Calculated properties

Na2CuCrF6 (space group Pnnm) by PBE+U (remark: another spin order may be lower) → net magnetic moment per formula unit 3.0 μB
Ru2Ni3Pt5Pd2 (space group #44) by PBEsol → net magnetic moment per formula unit 0.08 μB
Sr2CrMoO5 (space group #107) by r2SCAN → net magnetic moment per formula unit 0.00 μB
Cs3TlSn4 (space group #63) by PBE → net magnetic moment per formula unit 0.00 μB
Ca6C32F7 (space group R3) by r2SCAN → net magnetic moment per formula unit 0.00 μB
La3AcN2Te3 (space group #8) by r2SCANh → net magnetic moment per formula unit 0.00 μB
Tl2Ag2ZrS4 (space group #21) by r2SCAN+rVV10 → net magnetic moment per formula unit 0.00 μB
RbTlEr4Ta2W4O24 (space group #2) by r2SCAN (remark: 4f moments left out) → net magnetic moment per formula unit 0.00 μB
ZnO (zinc monoxide) (space group #223) by r2SCANh → net magnetic moment per formula unit 0.00 μB
Ca5GeP2 (space group P63/mmc) by r2SCAN → net magnetic moment per formula unit 0.00 μB
Sr2GaN (space group #62) by HSE06 → net magnetic moment per formula unit 0.00 μB
Mn2Fe2Co (space group #12) by PBEsol (remark: another spin order may be lower) → net magnetic moment per formula unit 8.01 μB
Ni6IrPt (space group #123) by r2SCAN → net magnetic moment per formula unit 6.2 μB
Cr2Ga2Se3S3 (space group Cm) by HSE06 (remark: another spin order may be lower) → net magnetic moment per formula unit 6.0 μB
CaSrMn2O6 (space group P4/mmm) by LAK (remark: not the ground state) → net magnetic moment per formula unit 6.18 μB
Li2ReBr6 (space group #148) by PBEsol (remark: not the ground state) → net magnetic moment per formula unit 3.00 μB
ScAl19As20 (space group #81) by r2SCAN → net magnetic moment per formula unit 0.00 μB
OF2 (oxygen difluoride) (space group #41) by HSEsol → net magnetic moment per formula unit 0.00 μB
Ru5Ir2Si2Ge2 (space group P3m1) by PBEsol (remark: another spin order may be lower) → net magnetic moment per formula unit 1.29 μB
WCrSi2C4 (space group #156) by HSE06 (remark: another spin order may be lower) → net magnetic moment per formula unit 2.38 μB
SbFe3O6 (space group #146) by revPBE (remark: another spin order may be lower) → net magnetic moment per formula unit 3.88 μB
NiSn3Ge8Te12 (space group P1) by r2SCAN+rVV10 → net magnetic moment per formula unit 0.00 μB
BaCoTeO6 (space group #149) by r2SCAN+U → net magnetic moment per formula unit 0.00 μB
langasite-type calcium gallogermanate by r2SCAN → net magnetic moment per formula unit 0.00 μB
BaPuCl4 (space group #15) by r2SCAN+U → net magnetic moment per formula unit 6.0 μB
Cs2FeBrF6 (space group I4/mmm) by PBEsol+SOC (remark: another spin order may be lower) → net magnetic moment per formula unit 4.99 μB
Be2Si2AsP3 (space group #5) by r2SCAN → net magnetic moment per formula unit 0.00 μB
BaNi2Bi2O8 (space group #148) by PBEsol (remark: another spin order may be lower) → net magnetic moment per formula unit 1.69 μB
La4IrCu2Si3HI (space group #156) by r2SCAN → net magnetic moment per formula unit 0.00 μB
Sr4Nb5O15 (space group #12) by r2SCAN+rVV10 → net magnetic moment per formula unit 0.00 μB
VWS2Se2 (space group #187) by LDA → net magnetic moment per formula unit 0.57 μB
Sr2SbF (space group #59) by r2SCAN → net magnetic moment per formula unit 0.00 μB